First-principles data

GGA-PBEsol gives Fe₃As (space group P6₃/mmc) a density of 8.80 g/cm³, an energy above competing phases of 149 meV/atom and a states at Fermi level of 0.91 per eV per atom.
r2SCAN meta-GGA gives Nb₄CoPt₃ (space group Pmm2) an energy above hull of 63 meV/atom, a cohesive energy of 6.44 eV/atom, a density of 13.28 g/cm³ and a formation energy with spin-orbit coupling of -0.499 eV/atom.
r2SCAN meta-GGA gives LaAlGe₂O₇ (space group P2₁/c) a shear modulus of 63 GPa and a Young's modulus of 164 GPa.
r2SCAN+rVV10 predicts that Al₅C₃ (space group P31m) (spin-unpolarized) has a density of 2.77 g/cm³ and a cohesive energy of 5.22 eV/atom.
r2SCAN meta-GGA gives K4ZrO4 (space group P-1) a distance to the next valence band of 0.00 eV.
r2SCAN meta-GGA gives Pb(Mo) in D019 MoIr₃ (1 out of 6) a lattice constant a of 5.538 Å, a lattice constant c of 4.440 Å, a mean distance from the doped site to its 12 nearest neighbours of 2.819 Å and a change in volume per atom of 1.971 %.
r2SCAN+rVV10 predicts that CsPrMgS₃ (space group Cmcm) has a formation energy of -1.93 eV/atom.
r2SCAN meta-GGA gives pyrochlore yttrium hafnate (space group Fd-3m) a net magnetic moment of 0.00 μB/atom.
r2SCAN meta-GGA gives YNi₄Zn (space group F-43m) a shear modulus of 57 GPa and a Young's modulus of 152 GPa.
r2SCAN+rVV10 with HSE06 band edges predicts that the 2D heterostructure In2Se3-oct/ZrSeS (remark: this method failed a lab check: barrier for holes) has a hole barrier from the lower sheet into the upper of 0.657 eV.
WC gives CaCu₂Al (space group P6₃/mmc) a volume of 18.7 Å³/atom.
r2SCAN meta-GGA predicts that Ba3PaPu2O9 (space group C2/m) has an energy above hull of 27 meV/atom, a cohesive energy of 6.40 eV/atom, a density of 8.15 g/cm³ and a formation energy with spin-orbit coupling of -3.441 eV/atom.
r2SCAN meta-GGA gives Pd₁₃Al₂ (space group P-1) a states at the Fermi level per eV per atom of its element (Pd 4d) of 1.12 and a states at the Fermi level per eV per atom of its element (Al 3p) of 0.15.
r2SCAN+rVV10, against HSE06's band edges predicts that interstitial H in LiCaAs (space group Pnma) has a defect's deepest level, from the nearer band edge of 0.46 eV, a defect's donor level, below the conduction-band bottom of 1.34 eV, a defect's acceptor level, above the valence-band top of 0.46 eV and a formation energy of interstitial H⁺ at the valence-band top of 1.08 eV.
r2SCAN meta-GGA predicts that NbCuZnIn (space group Pmmm) has a quadrupole coupling size (Cu) of 21.7 MHz, a highest NQR line (Cu) of 10.9 MHz, a field gradient Vzz (Zn) of 6.25 ×10²¹ V/m², a field gradient's asymmetry (Zn) of 0.33, a quadrupole coupling size (Zn) of 18.5 MHz and a highest NQR line (Zn) of 5.42 MHz.
r2SCAN+rVV10 and r2SCAN predicts that BaSrAuBi (space group F-43m) has an electron Frohlich coupling of 0.294, an electron polaron binding of 3.9 meV, an electron polaron mass of 0.16 m_e and a mean longitudinal polar phonon of 13 meV.